Computed values

Hole carriers in Ge2P2S6 in Pc, monoclinic was studied in r2SCAN + spin-orbit coupling, where its (S²σ/τ)_max at T = 300 K equals 9.6 ×10¹⁰ W/(m K² s), its (S²σ/τ)_max at T = 600 K equals 18 ×10¹⁰ W/(m K² s) and its (S²σ/τ)_max at T = 900 K equals 20 ×10¹⁰ W/(m K² s).
Electron carriers in barium tetrathiophosphate in P-3m1, trigonal was studied in r2SCAN + spin-orbit coupling, where its (S²σ/τ)_max at T = 300 K equals 3.5 ×10¹⁰ W/(m K² s), its (S²σ/τ)_max at T = 600 K equals 9.6 ×10¹⁰ W/(m K² s) and its (S²σ/τ)_max at T = 900 K equals 15 ×10¹⁰ W/(m K² s).
Within HSE06 + spin-orbit coupling, electron carriers in HgSnS in P3m1, trigonal is found to have a (S²σ/τ)_max at T = 300 K of 12 ×10¹⁰ W/(m K² s), a (S²σ/τ)_max at T = 600 K of 36 ×10¹⁰ W/(m K² s) and a (S²σ/τ)_max at T = 900 K of 71 ×10¹⁰ W/(m K² s).
Hole carriers in dialuminium titanium pentaoxide in Cmc21, orthorhombic was studied in r2SCAN + spin-orbit coupling, where its (S²σ/τ)_max at T = 300 K equals 25 ×10¹⁰ W/(m K² s), its (S²σ/τ)_max at T = 600 K equals 40 ×10¹⁰ W/(m K² s) and its (S²σ/τ)_max at T = 900 K equals 46 ×10¹⁰ W/(m K² s).
Electron carriers in sulfur(VI) oxide in P21/c, monoclinic was studied in HSE06 + spin-orbit coupling, where its (S²σ/τ)_max at T = 300 K equals 3.5 ×10¹⁰ W/(m K² s), its (S²σ/τ)_max at T = 600 K equals 9.6 ×10¹⁰ W/(m K² s) and its (S²σ/τ)_max at T = 900 K equals 16 ×10¹⁰ W/(m K² s).
Electrons in ZnS2 in Pa-3 was studied in HSE06 + spin-orbit coupling, where its (S²σ/τ)_max at T = 300 K equals 24 ×10¹⁰ W/(m K² s), its (S²σ/τ)_max at T = 600 K equals 62 ×10¹⁰ W/(m K² s) and its (S²σ/τ)_max at T = 900 K equals 92 ×10¹⁰ W/(m K² s).
Electron carriers in Ba2HfSe2S2 in I4/mmm, tetragonal was studied in r2SCAN + spin-orbit coupling (remark: The undoped crystal's own electrons and holes change the coefficient by 10 μV/K or more up to 10¹⁸ per cm³ at 900 K, and the second set's often at heavier doping and lower temperature too. Those values hang on the gap, and on giving electrons and holes the same relaxation time. r2SCAN usually makes a gap too narrow. HSE06 gives these bands a gap of 1.27 eV), where its (S²σ/τ)_max at T = 300 K equals 7.0 ×10¹⁰ W/(m K² s), its (S²σ/τ)_max at T = 600 K equals 13 ×10¹⁰ W/(m K² s) and its (S²σ/τ)_max at T = 900 K equals 19 ×10¹⁰ W/(m K² s).
Holes in Zn2Sn2As3P in C2 was studied in r2SCAN + spin-orbit coupling (remark: The undoped crystal's own electrons and holes change the coefficient by 10 μV/K or more up to 10¹⁸ per cm³ at 600 K and up to 10¹⁹ at 900 K, and the second set's often at heavier doping and lower temperature too. Those values hang on the gap, and on giving electrons and holes the same relaxation time. r2SCAN usually makes a gap too narrow. HSE06 gives these bands a gap of 0.95 eV), where its (S²σ/τ)_max at T = 300 K equals 9.3 ×10¹⁰ W/(m K² s), its (S²σ/τ)_max at T = 600 K equals 33 ×10¹⁰ W/(m K² s) and its (S²σ/τ)_max at T = 900 K equals 63 ×10¹⁰ W/(m K² s).
Within r2SCAN + spin-orbit coupling, electrons in WSeS in P-6m2 (remark: The undoped crystal's own electrons and holes change the coefficient by 10 μV/K or more up to 10¹⁹ per cm³ at 900 K, and the second set's often at heavier doping and lower temperature too. Those values hang on the gap, and on giving electrons and holes the same relaxation time. r2SCAN usually makes a gap too narrow. HSE06 gives these bands a gap of 0.98 eV) is found to have a maximum S²σ/τ at 600 K for abs(S) ≥ 100 μV/K of 18 ×10¹⁰ W/(m K² s).
Within r2SCAN + spin-orbit coupling, hole carriers in Cu2HgSiSe2S2 in Fmm2, orthorhombic (remark: The undoped crystal's own electrons and holes change the coefficient by 10 μV/K or more up to 10¹⁸ per cm³ at 600 K and up to 10¹⁹ at 900 K, and the second set's often at heavier doping and lower temperature too. Those values, of which some even have their sign reversed, hang on the gap, and on giving electrons and holes the same relaxation time. r2SCAN usually makes a gap too narrow. HSE06 gives these bands a gap of 1.30 eV) is found to have a (S²σ/τ)_max at T = 300 K of 28 ×10¹⁰ W/(m K² s), a (S²σ/τ)_max at T = 600 K of 66 ×10¹⁰ W/(m K² s) and a (S²σ/τ)_max at T = 900 K of 83 ×10¹⁰ W/(m K² s).
Electron carriers in Zr2ON2 in P1, triclinic was studied in r2SCAN + spin-orbit coupling, where its (S²σ/τ)_max at T = 300 K equals 3.4 ×10¹⁰ W/(m K² s), its (S²σ/τ)_max at T = 600 K equals 9.7 ×10¹⁰ W/(m K² s) and its (S²σ/τ)_max at T = 900 K equals 16 ×10¹⁰ W/(m K² s).
Electrons in YMgCuP2 in P3m1 was studied in r2SCAN + spin-orbit coupling (remark: The undoped crystal's own electrons and holes change the coefficient by 10 μV/K or more up to 10¹⁹ per cm³ at 600 K and up to 10²⁰ at 900 K, and the second set's often at heavier doping and lower temperature too. Those values, of which some even have their sign reversed, hang on the gap, and on giving electrons and holes the same relaxation time. r2SCAN usually makes a gap too narrow. HSE06 gives these bands a gap of 0.77 eV), where its maximum S²σ/τ at 600 K for abs(S) ≥ 100 μV/K equals 38 ×10¹⁰ W/(m K² s).
Within r2SCAN + spin-orbit coupling, hole carriers in Mg2Rh5GeB2 in P4/mbm, tetragonal (remark: The undoped crystal's own electrons and holes change the coefficient by 10 μV/K or more up to 10²⁰ per cm³ at 300 K, up to 10²⁰ at 600 K and up to 10²¹ at 900 K, and the second set's often at heavier doping and lower temperature too. Those values hang on the overlap, and on giving electrons and holes the same relaxation time. r2SCAN can close a real gap) is found to have a (S²σ/τ)_max at T = 300 K of 7.3 ×10¹⁰ W/(m K² s), a (S²σ/τ)_max at T = 600 K of 13 ×10¹⁰ W/(m K² s) and a (S²σ/τ)_max at T = 900 K of 18 ×10¹⁰ W/(m K² s).
Holes in Ca2Ta2O7 in Cmc21 was studied in HSE06 + spin-orbit coupling, where its (S²σ/τ)_max at T = 300 K equals 13 ×10¹⁰ W/(m K² s), its (S²σ/τ)_max at T = 600 K equals 21 ×10¹⁰ W/(m K² s) and its (S²σ/τ)_max at T = 900 K equals 26 ×10¹⁰ W/(m K² s).
Electron carriers in CaSn2O5 in Cmcm, orthorhombic was studied in r2SCAN + spin-orbit coupling, where its (S²σ/τ)_max at T = 300 K equals 2.3 ×10¹⁰ W/(m K² s), its (S²σ/τ)_max at T = 600 K equals 6.3 ×10¹⁰ W/(m K² s) and its (S²σ/τ)_max at T = 900 K equals 11 ×10¹⁰ W/(m K² s).
Electron carriers in Sr3Al2Si2 in Immm, orthorhombic was studied in HSE06 + spin-orbit coupling, where its (S²σ/τ)_max at T = 300 K equals 0.030 ×10¹⁰ W/(m K² s), its (S²σ/τ)_max at T = 600 K equals 0.22 ×10¹⁰ W/(m K² s) and its (S²σ/τ)_max at T = 900 K equals 0.56 ×10¹⁰ W/(m K² s).
Within hybrid DFT (HSE06), hole carriers in CsPrS2 in R-3m, rhombohedral is found to have a (S²σ/τ)_max at T = 300 K of 17 ×10¹⁰ W/(m K² s), a (S²σ/τ)_max at T = 600 K of 44 ×10¹⁰ W/(m K² s) and a (S²σ/τ)_max at T = 900 K of 65 ×10¹⁰ W/(m K² s).
Electron carriers in In2(CN2)3 in R-3c, rhombohedral was studied in r2SCAN + spin-orbit coupling, where its (S²σ/τ)_max at T = 300 K equals 4.7 ×10¹⁰ W/(m K² s), its (S²σ/τ)_max at T = 600 K equals 13 ×10¹⁰ W/(m K² s) and its (S²σ/τ)_max at T = 900 K equals 23 ×10¹⁰ W/(m K² s).
Within r2SCAN + spin-orbit coupling, hole carriers in tetragonal silicon(IV) sulfide in I-42d, tetragonal is found to have a (S²σ/τ)_max at T = 300 K of 17 ×10¹⁰ W/(m K² s), a (S²σ/τ)_max at T = 600 K of 40 ×10¹⁰ W/(m K² s) and a (S²σ/τ)_max at T = 900 K of 51 ×10¹⁰ W/(m K² s).
Within r2SCAN + spin-orbit coupling, electron carriers in YbCuBi in P63mc, hexagonal (remark: The undoped crystal's own electrons and holes change the coefficient by 10 μV/K or more up to 10²¹ per cm³ at 300 K, up to 10²¹ at 600 K and up to 10²¹ at 900 K, and the second set's often at heavier doping and lower temperature too. Those values hang on the overlap, and on giving electrons and holes the same relaxation time. r2SCAN can close a real gap. HSE06 gives these bands no gap) is found to have a (S²σ/τ)_max at T = 300 K of 16 ×10¹⁰ W/(m K² s), a (S²σ/τ)_max at T = 600 K of 43 ×10¹⁰ W/(m K² s) and a (S²σ/τ)_max at T = 900 K of 63 ×10¹⁰ W/(m K² s).
Within r2SCAN + spin-orbit coupling, electron carriers in MgAl4O7 in C2/c, monoclinic is found to have a (S²σ/τ)_max at T = 300 K of 2.7 ×10¹⁰ W/(m K² s), a (S²σ/τ)_max at T = 600 K of 7.4 ×10¹⁰ W/(m K² s) and a (S²σ/τ)_max at T = 900 K of 13 ×10¹⁰ W/(m K² s).
Holes in SrCaAgBi in F-43m was studied in r2SCAN + spin-orbit coupling (remark: The undoped crystal's own electrons and holes change the coefficient by 10 μV/K or more up to 10¹⁹ per cm³ at 300 K, up to 10²⁰ at 600 K and up to 10²⁰ at 900 K, and the second set's often at heavier doping and lower temperature too. Those values, of which some even have their sign reversed, hang on the gap, and on giving electrons and holes the same relaxation time. r2SCAN usually makes a gap too narrow. HSE06 gives these bands a gap of 0.05 eV), where its maximum S²σ/τ at 300 K for abs(S) ≥ 100 μV/K equals 14 ×10¹⁰ W/(m K² s) and its maximum S²σ/τ at 600 K for abs(S) ≥ 100 μV/K equals 61 ×10¹⁰ W/(m K² s).
Within HSE06 + spin-orbit coupling, holes in AuAsTe in Pca21 is found to have a (S²σ/τ)_max at T = 300 K of 17 ×10¹⁰ W/(m K² s), a (S²σ/τ)_max at T = 600 K of 43 ×10¹⁰ W/(m K² s) and a (S²σ/τ)_max at T = 900 K of 69 ×10¹⁰ W/(m K² s).
Electrons in HfO2 in P42/nmc was studied in HSE06 + spin-orbit coupling, where its (S²σ/τ)_max at T = 300 K equals 7.2 ×10¹⁰ W/(m K² s), its (S²σ/τ)_max at T = 600 K equals 24 ×10¹⁰ W/(m K² s) and its (S²σ/τ)_max at T = 900 K equals 50 ×10¹⁰ W/(m K² s).